DFT results

Compound	Symmetry	System	Method	Result
monoclinic MoO2(10-1) on hexagonal BN(0001)	-	-	r2SCAN+rVV10	shortest distance across 2.84 Å; interface dipole 0.0686 eV
ZnMnP2O7	P-1	-	HSE06	calculated least direct gap 4.70 eV
Sc3MgAg2	P4/mmm, no. 123	-	r2SCAN	absorption of a small sphere in water (400 to 700 nm) 28 μm²/μm³; absorption of a small sphere in water (700 to 1350 nm) 8.7 μm²/μm³
CrRuRh2	I4/mmm, no. 139	-	r2SCAN	formation energy -0.1 eV per atom
Ti2Nb5Ru	Pbam, no. 55	-	r2SCAN	plasma frequency 5.15 eV; rms Fermi velocity 3.79 ×10⁵ m/s; resistivity times mean free path 7.39 ×10⁻¹⁶ Ω m²; lowest plasma frequency 3.88 eV; highest plasma frequency 6.09 eV; resistivity times mean free path along best axis 5.16 ×10⁻¹⁶ Ω m²
Ag4TeSeS4	Cm	-	r2SCAN	density 6.381 g/cm³; mean distance to the nearest neighbour 2.617 Å; lattice constant a 12.20 Å; lattice constant b 5.327 Å; lattice constant c 8.644 Å; β of the conventional cell 134.8 °
Mg4RhSn2	Cmmm, no. 65	-	r2SCAN	field gradient Vzz (Rh) 1.32 ×10²¹ V/m²; field gradient's asymmetry (Rh) 0.11; field gradient Vzz (Sn) 2.88 ×10²¹ V/m²; field gradient's asymmetry (Sn) 0.94
KCuTiTeSe2	Cmcm, no. 63	-	r2SCAN+rVV10	electrons per atom (filled shells, Te 5s) 1.8; band centre from the Fermi level (filled shells, Te 5s) -11.72 eV; electrons per atom (filled shells, Te 5p) 4.6; band centre from the Fermi level (filled shells, Te 5p) -3.22 eV; electrons per atom (filled shells, Se 4p) 4.8; band centre from the Fermi level (filled shells, Se 4p) -3.37 eV
Y3Zn9Ga2	Immm, no. 71	-	r2SCAN	states at the Fermi level per eV per atom of its element (Y 4d) 0.97; states at the Fermi level per eV per atom of its element (Zn 3d) 0.013; states at the Fermi level per eV per atom of its element (Ga 4s) 0.031; states at the Fermi level per eV per atom of its element (Ga 4p) 0.38
Tl2PmYSe4	P2/m	-	r2SCAN+rVV10	hole mass (normal to the ab plane) 0.17 m_e; hole mass (along b) 0.41 m_e; hole mass (along a) 0.41 m_e
Rb2K2HgSb2	R-3m, no. 166	-	r2SCAN+rVV10	rms displacement along one axis at 0 K (Rb) 0.063 Å; rms displacement along one axis at 0 K (K) 0.072 Å; rms displacement along one axis at 0 K (Hg) 0.045 Å; rms displacement along one axis at 0 K (Sb) 0.049 Å
Sr2YRhO6	P21/c, no. 14	-	r2SCAN	log moment slope with log volume 0.08; hydrostatic bulk modulus 148 GPa
Ag2CdSiTeS3	Cm, no. 8	-	r2SCAN shifted to the HSE06 gap	calculated onset above band gap 0.53 eV; onset of direct absorption at 10 per μm 3.22 eV; direct absorption at 589 nm 1.5 per μm; efficiency of an ideal solar cell 0.5 μm thick by direct absorption 17.6 %
Y2MnCuC	P4/mmm, no. 123	-	r2SCAN	interband ε2 (3 eV) 10; interband ε2 (5 eV) 5.5
orthorhombic SiSe2(010)/rhombohedral BaTiO3(11-20) interface	-	-	r2SCAN+rVV10 with HSE06 band edges	valence offset (film less substrate) 0.62 eV; conduction offset (film less substrate) -0.39 eV
HoCo2Ge2(103) surface	I4/mmm, no. 139	outermost layer Co, subsurface Ge	r2SCAN	work function 4.4 eV